First-principles data

formula; space group; case; functional; remark; result
Be2Zr; P6/mmm; -; DFT-LDA; -; atomic volume 13.0 Å^3/atom
VMnPtGa; F-43m; -; r2SCAN meta-GGA; -; "plasma frequency 4.63 eV; RMS Fermi velocity 5.98 ×10⁵ m/s; ρ·λ 14.3 ×10⁻¹⁶ Ω m²; degree of transport spin polarisation 75 %"
Ag2Ta4O11; R-3c; -; r2SCAN + spin-orbit coupling; -; "spin-splitting energy ΔE (VB) 0.00 meV; coefficient α of the SOC-induced valence-band spin splitting 0.00 eV Å; conduction-band spin splitting Δc 0.00 meV; CB spin-splitting coefficient α 0.00 eV Å"
γ-MnS; -; external pressure of 1.5 GPa; PBEsol+DMFT; not the ground state; "highest long-lived on-site d-electron moment in the paramagnetic (PM) phase 4.413 Bohr magnetons; max. d-shell μ_inst 4.466 Bohr magnetons"